Computed values

| compound | symmetry | functional | DOS within ~0.4 eV of E_F [states/eV per atom] | excess enthalpy over a mechanical mixture of Pmmn Ag3Sn and Pmmn Ag3Sb [meV per atom] |
|---|---|---|---|---|
| SnAg6Sb | Pmm2 | r2SCAN meta-GGA | 0.240 | 0.958 |